Simulation summary

According to r²SCAN + spin-orbit coupling, (HBr)(HI) (space group Cm) has a valence spin splitting of 0.00 meV, a valence spin splitting coefficient α of 0.08 eV Å, a conduction spin splitting of 5 meV and a conduction spin splitting coefficient α of 0.16 eV Å.
At the r²SCAN + spin-orbit coupling level, CsRb(ClO$_3$)$_2$ (space group C2/c) shows a valence spin splitting of 0.00 meV, a valence spin splitting coefficient α of 0.00 eV Å, a conduction spin splitting of 0.00 meV and a conduction spin splitting coefficient α of 0.00 eV Å.
At the r²SCAN + spin-orbit coupling level, BiCdNpO$_6$ (space group P$\bar{3}$1c) shows a valence spin splitting of 0.00 meV, a valence spin splitting coefficient α of 0.00 eV Å, a conduction spin splitting of 0.00 meV and a conduction spin splitting coefficient α of 0.00 eV Å.
According to r²SCAN + spin-orbit coupling, ScInS3 (space group P21/m) has a valence spin splitting of 0.00 meV, a valence spin splitting coefficient α of 0.00 eV Å, a conduction spin splitting of 0.00 meV and a conduction spin splitting coefficient α of 0.00 eV Å.
At the r²SCAN + spin-orbit coupling level, CsAs (space group P-62m) shows a valence spin splitting of 0.00 meV and a conduction spin splitting of 2 meV.
According to r²SCAN + spin-orbit coupling, CaRhIO$_6$ (space group P$\bar{3}$1c) has a valence spin splitting of 0.00 meV, a valence spin splitting coefficient α of 0.00 eV Å, a conduction spin splitting of 0.00 meV and a conduction spin splitting coefficient α of 0.00 eV Å.
At the r²SCAN + spin-orbit coupling level, C$_{18}$H$_{15}$BrNO$_3$P (space group P$\bar{1}$) shows a valence spin splitting of 0.00 meV, a valence spin splitting coefficient α of 0.00 eV Å, a conduction spin splitting of 0.00 meV and a conduction spin splitting coefficient α of 0.00 eV Å.
At the r²SCAN + spin-orbit coupling level, RbLiGa$_2$Br$_8$ (space group R$\bar{3}$) shows a valence spin splitting of 0.00 meV, a valence spin splitting coefficient α of 0.00 eV Å, a conduction spin splitting of 0.00 meV and a conduction spin splitting coefficient α of 0.00 eV Å.
According to r²SCAN + spin-orbit coupling, In$_2$SnTeO$_8$ (space group Cmmm) has a valence spin splitting of 0.00 meV, a valence spin splitting coefficient α of 0.00 eV Å, a conduction spin splitting of 0.00 meV and a conduction spin splitting coefficient α of 0.00 eV Å.
According to r²SCAN + spin-orbit coupling, Rb$_3$La$_2$AcSe$_6$ (space group C2/m) has a valence spin splitting of 0.00 meV, a valence spin splitting coefficient α of 0.00 eV Å, a conduction spin splitting of 0.00 meV and a conduction spin splitting coefficient α of 0.00 eV Å.
At the r²SCAN + spin-orbit coupling level, SrTe$_2$ (space group Pnma) shows a valence spin splitting of 0.00 meV, a valence spin splitting coefficient α of 0.00 eV Å, a conduction spin splitting of 0.00 meV and a conduction spin splitting coefficient α of 0.00 eV Å.
At the r²SCAN + spin-orbit coupling level, NaSr2ReN4 (space group P21/m) shows a valence spin splitting of 0.00 meV, a valence spin splitting coefficient α of 0.00 eV Å, a conduction spin splitting of 0.00 meV and a conduction spin splitting coefficient α of 0.00 eV Å.